| Crystal | Symmetry | Theory | Remark | Result |
|---|---|---|---|---|
| HfTaNb2N4 | No. 25 | DFT (LDA) | - | unit-cell volume (8 atoms) 83.82 Å³ |
| KIrTe2 | No. 164 | DFT-r2SCAN | - | unit-cell volume 112.9 Å³; number of atoms in the cell 4 |
| Rb2TaBr6 | No. 225 | DFT-r2SCAN | - | unit-cell volume (36 atoms) 1193 Å³ |
| Sc3GaC | No. 221 | DFT-r2SCAN | - | unit-cell volume (5 atoms) 89.10 Å³; volume per atom 17.82 Å³ |
| Dy6MgSc2HfS14 | No. 10 | r²SCAN+rVV10 | - | unit-cell volume (24 atoms) 500.6 Å³; volume per atom 20.86 Å³ |
| Tl2TeS2 | Cmc21 | r²SCAN+rVV10 | - | unit-cell volume 567.4 Å³; number of formula units Z 4 |
| wurtzite-derived Zn2PN3 | - | r²SCAN+D3 | - | unit-cell volume 247.9 Å³; number of atoms in the cell 24 |
| ScBi2SeS3Cl | Cm | DFT-PBEsol | doubtful: it relaxed to a cell whose proportions differ from the given one's by over 8% | unit-cell volume 366.6 Å³; number of atoms in the cell 16 |